Ta$_5$Se$_2$ (space group I4/mmm) | r2SCAN+rVV10 | unit-cell volume (Z = 2) 262.9 Å³ | volume per atom 18.78 Å³
ordered Hf$_{2.5}$Zr$_{0.5}$Co (space group Cm) | HSE12s | unit-cell volume (16 atoms) 314.7 Å³
In$_4$YN$_5$ (space group P6$_3$mc) | r2SCAN | unit-cell volume 311.0 Å³ | number of atoms in the cell 20 | volume per atom 15.55 Å³
AlCu$_2$LaSi (space group P4/nmm) | r2SCAN | unit-cell volume (Z = 2) 177.8 Å³ | volume per atom 17.78 Å³
InVRu$_2$ (space group P4/mmm) | r2SCAN | unit-cell volume (4 atoms) 59.52 Å³ | volume per atom 14.88 Å³
W$_2$MoTa (space group Pmmm) | WC | unit-cell volume 64.33 Å³ | number of formula units Z 1
GaCd$_2$AgO$_4$ (space group I$\bar{4}$2m) | r2SCAN | unit-cell volume 237.4 Å³ | number of formula units Z 2 | volume per atom 14.84 Å³
ZrAuGe2 (space group P4/nmm) | LDA | unit-cell volume 138.4 Å³ | number of atoms in the cell 8
RhAc$_2$ (space group R$\bar{3}$m) | r2SCAN+rVV10 | unit-cell volume (hexagonal axes) 324.8 Å³ | number of atoms in the cell 9 | volume per atom 36.09 Å³
Y$_2$Mg$_3$ (space group P4/mmm) | MEAM (force field) | unit-cell volume (Z = 2) 258.3 Å³ | volume per atom 25.83 Å³
Nb2RuCu (space group P4/mmm) | PET-OMat-S (machine-learned potential) | unit-cell volume (4 atoms) 62.02 Å³
SrBa$_2$TeO$_6$ (space group I4/m) | r2SCAN | unit-cell volume (20 atoms) 318.0 Å³
ordered Ta$_{0.5}$Nb$_{0.5}$ (space group Pm$\bar{3}$m) | PBE | unit-cell volume 36.38 Å³ | number of atoms in the cell 2
Ga$_2$MgSiN$_4$ (space group Pmn2$_1$) | r2SCAN | unit-cell volume 175.8 Å³ | number of atoms in the cell 16 | volume per atom 10.99 Å³
CuK$_2$Cl (space group Cmcm) | HSE06 | unit-cell volume 539.5 Å³ | number of atoms in the cell 16
AlZnRhIr (space group F$\bar{4}$3m) | r2SCAN | unit-cell volume (Z = 4) 213.2 Å³
SiGe (space group Cm) | MACE-MPA-0 (machine-learned potential) | unit-cell volume 260.9 Å³ | number of formula units Z 6
Hf4InGa (space group Cmmm) | PET-OMat-S (machine-learned potential) | unit-cell volume (12 atoms) 254.3 Å³
LiGaS2 (space group I-42d) | r2SCAN | unit-cell volume (Z = 4) 322.8 Å³
Ge$_5$SiN$_8$ (space group F$\bar{4}$3m) | PET-MAD-S 1.6 (machine-learned potential) | unit-cell volume 536.4 Å³ | number of formula units Z 4 | volume per atom 9.579 Å³
Ti$_3$ZrMg$_2$O$_{10}$ (space group Cm) | r2SCAN | unit-cell volume 380.2 Å³ | number of formula units Z 2
CaSiTeO$_6$ (space group P$\bar{6}$c2) | SevenNet-0 (machine-learned potential) | unit-cell volume (Z = 2) 221.2 Å³
GaRh$_2$Mg (space group Fm$\bar{3}$m) | WC | unit-cell volume (16 atoms) 223.1 Å³
fluorite-type germanium(IV) oxide | r2SCAN | unit-cell volume (Z = 4) 107.1 Å³